BaRhAg2In4 (#166) / r²SCAN / unit cell volume (hexagonal axes, Z = 3): 584.4 Å³
Ru11Rh (#25) / GGA-PBE / unit-cell volume: 165.3 Å³ / number of formula units Z: 1 / volume per atom: 13.77 Å³
Zr7AlN2 (#225) / BLYP / conventional cell volume (40 atoms): 768.9 Å³
K2TiMoO6 (#123) / r²SCAN / cell volume: 120.7 Å³ / number of atoms in the cell: 10 / volume per atom: 12.07 Å³
MgSb2 (#64) / GGA-PBEsol / unit cell volume: 1005 Å³ / number of atoms in the cell: 36
CaHgAl2Br8 (R-3) / r2SCAN+rVV10 / unit cell volume (hexagonal axes, 36 atoms): 1139 Å³
BaCdAsF (P4/nmm) / SevenNet-0 (machine-learned potential) / cell volume (8 atoms): 193.9 Å³ / volume per atom: 24.24 Å³
B20 osmium monosilicide / GGA-PBEsol / unit cell volume (Z = 4): 106.6 Å³ / volume per atom: 13.32 Å³
Ni3CoPt4 (#12) / PET-OMat-S (machine-learned potential) / unit cell volume: 213.6 Å³ / number of atoms in the cell: 16
ordered SnS0.4Se0.6 (#139) / vdW-DF2 / unit cell volume (20 atoms): 595.9 Å³
Ca3YNP2 (#71) / r²SCAN / unit-cell volume (Z = 2): 311.9 Å³ / volume per atom: 22.28 Å³
LiRhH2 (#166) / r²SCAN / volume of the unit cell (hexagonal axes, Z = 3): 97.08 Å³
TiRh2Al3 (P4/mmm) / r2SCAN+rVV10 / volume of the conventional unit cell (Z = 1): 84.56 Å³
monoclinic gallium telluride / PET-MAD-S 1.6+D3(BJ) (machine-learned potential) / volume of the unit cell (Z = 12): 727.6 Å³ / volume per atom: 30.32 Å³
Ba3FeSn2O9 (#164) / HISS / conventional cell volume (Z = 1): 199.0 Å³
D88 pentatitanium trisilicide / optB86b-vdW / cell volume V: 244.3 Å³ / number of atoms in the cell: 16
SmTe (samarium monotelluride) (#225) / LDA / cell volume V (Z = 4): 246.4 Å³
Bi2Cr4O15 (#5) / r2SCAN+rVV10 / unit cell volume: 648.1 Å³ / number of formula units Z: 2
BaCu2Si (#160) / HISS / unit cell volume (hexagonal axes, Z = 3): 264.8 Å³
AsGa2Al5N8 (#111) / GGA-PBE / unit cell volume: 184.6 Å³ / number of formula units Z: 1
NiAs-type aluminum arsenide (#194) / PET-OMat-S (machine-learned potential) / cell volume: 74.86 Å³ / number of atoms in the cell: 4
ordered Zr0.5Ti0.5GeSi (#5) / GGA-PBE / volume of the unit cell (12 atoms): 196.7 Å³ / volume per atom: 16.40 Å³
HfMnSb (P4/nmm) / GGA-PBEsol / unit cell volume: 108.8 Å³ / number of atoms in the cell: 6 / volume per atom: 18.14 Å³
Cu3Au-type TiPt3 / r²SCAN / cell volume (Z = 1): 60.64 Å³
WC-type molybdenum monocarbide / GGA-PBEsol / unit cell volume: 20.35 Å³ / number of formula units Z: 1 / volume per atom: 10.17 Å³
BaPdSnSe4 (I4/mcm) / r²SCAN / unit cell volume (Z = 4): 871.6 Å³
AgPt3O6 (#65) / r²SCAN / volume of the conventional unit cell (20 atoms): 233.8 Å³
RbCs4Cl3Br2 (#123) / GGA-PBEsol / unit cell volume: 347.1 Å³ / number of formula units Z: 1
PbIn2Te4 (#166) / r2SCAN+rVV10 / cell volume V (hexagonal axes, 21 atoms): 676.2 Å³
ST12 germanium / HSE06 / cell volume: 248.8 Å³ / number of atoms in the cell: 12 / volume per atom: 20.74 Å³
H-type La2Si2O7 (P-1) / r²SCAN / cell volume (44 atoms): 582.1 Å³
Nb2Co2In (#65) / r²SCAN / unit cell volume: 160.4 Å³ / number of atoms in the cell: 10